[TPSS] RhLuH6 [R-3m, rhombohedral]: unit-cell volume (hexagonal axes, 24 atoms) = 176.5 Å³, volume per atom = 7.356 Å³
[DFT (r2SCAN)] half-Heusler IrHfSb: unit-cell volume (Z = 4) = 250.0 Å³